Compound; Space group; Functional; Result
Nb₂Ta₂ZrN₅; I4/mmm, #139; DFT-PBEsol; "cell volume V 215.6 Å³; number of formula units Z 2"
Al7Sn2GeSiSb7; P3m1; r2SCAN+rVV10; cell volume V (18 atoms) 520.9 Å³
LiLaAgZn; F-43m; DFT-r2SCAN; "cell volume V 363.2 Å³; number of formula units Z 4"
SnSrF₆; R3̄m, #166; r2SCAN+rVV10; "cell volume V (hexagonal axes, Z = 3) 323.8 Å³; volume per atom 13.49 Å³"
Cs2Cd3Te4; Ibam; r2SCAN0; "cell volume V 1410 Å³; number of atoms in the cell 36"
PbBaGe₂O₆; P4/mmm, #123; MACE-MPA-0 (machine-learned potential); "cell volume V 123.1 Å³; number of atoms in the cell 10; volume per atom 12.31 Å³"
AlIn₄P₃As₂; Cm, #8; DFT-PBEsol; "cell volume V 505.0 Å³; number of formula units Z 2"
SrBa₂Na₆Te₆; R3̄, #148; r2SCAN+rVV10; "cell volume V (hexagonal axes, 45 atoms) 1586 Å³; volume per atom 35.25 Å³"
TiTa₂Si₂C₅; P3m1, #156; OFR2; "cell volume V 123.8 Å³; number of atoms in the cell 10"
GaCoO₃; R3c, #161; r2SCAN+rVV10; "cell volume V (hexagonal axes) 268.8 Å³; number of atoms in the cell 30; volume per atom 8.960 Å³"
ThCu₂Ba₂Te₅; C2/m, #12; r2SCAN+rVV10; "cell volume V 634.2 Å³; number of atoms in the cell 20"
Zn₄As₅P₃; P1, #1; DFT-PBEsol; "cell volume V 260.9 Å³; number of formula units Z 1; volume per atom 21.74 Å³"
AlGa₂Tl₂Sb₅; R3m, #160; DFT-HSE06; "cell volume V (hexagonal axes) 963.3 Å³; number of formula units Z 3"
Co₈V; I4/mmm, #139; MEAM (force field); "cell volume V (Z = 2) 199.6 Å³; volume per atom 11.09 Å³"
SrSb₂SeF; I4/mmm, #139; r2SCAN+rVV10; "cell volume V 500.8 Å³; number of atoms in the cell 20"
PtCs₂Sb₂; Cmmm, #65; DFT-PBE; cell volume V (10 atoms) 402.6 Å³